DFT results

tetragonal Y3Ru2Cu (P4/mmm) | PET-OMat-S (machine-learned potential) | formation energy from the elements -0.3 eV/atom
L12 trinickel aluminide | PBE0 | formation energy from the elements -0.5 eV/atom [experimental value: formation enthalpy = -36.6 kcal/mol (L1_2)]
Ge2OsTe2 (P21/c) | r2SCAN+rVV10 | formation energy from the elements 0.1 eV/atom
La8SbAs3Te4 (R-3m) | r2SCAN+rVV10 | formation energy from the elements -1.9 eV/atom